Q: What does r²SCAN give for BaWO4 [P21/c]?
A: The electron DOS effective mass is 6.4 m_e, the effective density of states in the conduction band at 300 K is 4e+20 per cm³, the energy separation to the next conduction band is 0.00 eV, the effective hole mass is 7.1 m_e, the hole DOS effective mass is 5.2 m_e and the effective density of states for holes at T = 300 K is 2.9e+20 per cm³.

Q: What does r²SCAN give for Cs$_{2}$Np$_{2}$PO$_{4}$F$_{7}$ [P2$_{1}$/c]?
A: The electron DOS effective mass is 10 m_e, the effective density of states in the conduction band at 300 K is 8.3e+20 per cm³, the separation between the lowest conduction band and the next one of the same spin is 0.00 eV, the spin splitting between the conduction band edges is 0.98 eV, the hole DOS effective mass is 11 m_e and the effective density of states for holes at T = 300 K is 8.9e+20 per cm³.

Task: estimate the r²SCAN+rVV10 result for CaBaAs$_{2}$ [P$\bar{6}$2m].
Answer: electron DOS effective mass 0.93 m_e, effective density of states in the conduction band at 300 K 2.3e+19 per cm³, energy separation to the next conduction band 0.30 eV, effective hole mass 0.73 m_e, hole DOS effective mass 1.1 m_e and effective density of states for holes at T = 300 K 3e+19 per cm³

Task: estimate the r²SCAN+rVV10 result for Nb$_{2}$S$_{2}$IBr [Imm2].
Answer: electron DOS effective mass 2.0 m_e, effective density of states in the conduction band at 300 K 7.2e+19 per cm³, energy separation to the next conduction band 0.37 eV, effective hole mass 4.3 m_e, hole DOS effective mass 4.2 m_e and effective density of states for holes at T = 300 K 2.2e+20 per cm³